## L10 PtCr
PBEsol+DMFT at 600 K with a fixed double counting, paramagnetic results
band gap of the paramagnetic state from DMFT: 0.0 eV
equal-time local moment from DMFT: 3.797 μ_B
local magnetic moment at long times in dynamical mean-field theory: 3.56 μ_B

## MgLi (space group P-6m2)
vdW-DF results
ΔEf: -0.04 eV atom⁻¹